Calculated properties

Q: What does DFT-LDA give for a neutral F vacancy defect (Vac_F) (site 1 of 2) in CsRb2BiF6 (No. 146) (40 atoms per supercell, pure elements as reference) (remark: doubtful: it includes the strain energy of another functional's geometry)?
A: The E_form is 5.16 eV.

Q: What does r2SCAN meta-GGA give for BiAlTeO6 (No. 163)?
A: The electric field gradient (EFG) Vzz at bismuth nuclei is -11.2 ×10²¹ V/m², the EFG asymmetry parameter η at the Bi site is 0.00, the Bi quadrupolar coupling constant CQ (absolute value) is 114 MHz, the highest nuclear quadrupole resonance frequency of bismuth is 19.0 MHz, the electric field gradient (EFG) Vzz at aluminum nuclei is 0.49 ×10²¹ V/m² and the EFG asymmetry parameter η at the Al site is 0.00.

Task: estimate the HSE06 hybrid DFT result for Sc2Br2Cl (No. 12).
Answer: calculated minimum direct energy gap 1.27 eV and calculated electronic band gap Eg with SOC included 1.21 eV

Task: estimate the PBEsol+SOC result for Ni9GaGe2 (P-3m1).
Answer: magnetization M 0.05 μB per atom

Task: estimate the HSE06 hybrid DFT result for Bi2O2S (P-3m1).
Answer: calculated band-gap energy 2.37 eV

Q: What does r2SCAN meta-GGA give for ordered Ti3In0.75Al0.25 (No. 123)?
A: The bulk elastic modulus is 98 GPa.

Q: What does r²SCAN+rVV10 give for Cs3HgCl5 (No. 140)?
A: The energy above the convex hull is 9 meV/atom, the crystal binding energy relative to isolated atoms is 2.94 eV atom⁻¹, the density is 4.16 g cm⁻³ and the formation energy per atom including spin-orbit coupling is -1.868 eV atom⁻¹.

Task: estimate the r2SCAN meta-GGA result for chalcopyrite ZnGeAs2 (I-42d).
Answer: maximum phonon frequency at Γ (simulation cell) 271.7 cm^-1